Computed values

crystal & symmetry & case & theory & widening of HSE06's gap by G0W0 [eV] \\
\hline
CsAsTe & I-4 & start: HSE06 & derived from G0W0 from HSE06 & 0.85 \\